Computed values

Ca2Cu3Al (P63/mmc) by HSEsol => cell volume V 218.3 Å³, number of formula units Z 2
MoReTe4 (P-3m1) by rev-vdW-DF2 => cell volume V 306.0 Å³, number of atoms in the cell 12
Ni4Ga3Ge (Im-3m) by DFT (r2SCAN) => cell volume V (Z = 2) 192.2 Å³
BaPtCu2 (R3m) by DFT (r2SCAN) => cell volume V (hexagonal axes, 12 atoms) 267.7 Å³
Li3Ag2F5 (Immm) by PET-MAD-S 1.6 (machine-learned potential) => cell volume V 211.4 Å³, number of atoms in the cell 20
Zr6FeSn2 (P-62m) by GAM => cell volume V 193.3 Å³, number of atoms in the cell 9, volume per atom 21.48 Å³
RbScGeBr3Cl3 (P1) by DFT-PBEsol => cell volume V (Z = 1) 296.4 Å³, volume per atom 32.93 Å³
BaMnNi3ZnInGeAs (P4/nmm) by DFT (r2SCAN) => cell volume V 325.8 Å³, number of formula units Z 2
Au2CdSiTe4 (I-42m) by BEEF-vdW => cell volume V (16 atoms) 523.2 Å³
C6H18Si2Po (C2/c) by PET-MAD-S 1.6+D3(BJ) (machine-learned potential) => cell volume V 1184 Å³, number of atoms in the cell 108, volume per atom 10.96 Å³
La6Cu2Sn7 (C2/m) by DFT (r2SCAN) => cell volume V (Z = 2) 852.6 Å³
BaCu2SbAs (P4/nmm) by DFT (r2SCAN) => cell volume V (Z = 2) 218.4 Å³
K2SiH6 (P-3m1) by DFT-PBE => cell volume V (9 atoms) 115.9 Å³
VTa3 (P4/mmm) by MACE-MPA-0 (machine-learned potential) => cell volume V 68.38 Å³, number of atoms in the cell 4
ZrWSe2S2 (P3m1) by GFN1-xTB (tight binding) (remark: doubtful: it relaxed to a cell whose proportions differ from the given one's by over 8%) => cell volume V 120.9 Å³, number of formula units Z 1
Mg3YZn4 (P4/mmm) by DFT (r2SCAN) => cell volume V 149.2 Å³, number of atoms in the cell 8